Compound  Space group  Functional  Result
MoTaSe3Te  Cm  rVV10  unit cell volume (Z = 4) 565.4 Å³
Mo2Hf  I4/mmm  DFT-r2SCAN  unit cell volume 103.6 Å³; number of atoms in the cell 6
ordered K0.5Na0.5TmPb2  P4/mmm  DFT-r2SCAN  unit cell volume 234.6 Å³; number of atoms in the cell 8
Y4PtAsTe2  P2/m  r2SCAN+rVV10  unit cell volume (8 atoms) 215.0 Å³